Calculated properties

Pt₄Zn₅Ga₂ in No. 10; r²SCAN; real permittivity ε′ at 633 nm: -7.5; dielectric loss factor ε″ at 633 nm wavelength: 10
Rb₂KUO₄ in No. 12; r2SCAN+U; mean Bader charge on rubidium atoms: 0.82 e; mean Bader charge on potassium atoms: 0.82 e; mean Bader charge on uranium atoms: 2.72 e; mean Bader charge on oxygen atoms: -1.29 e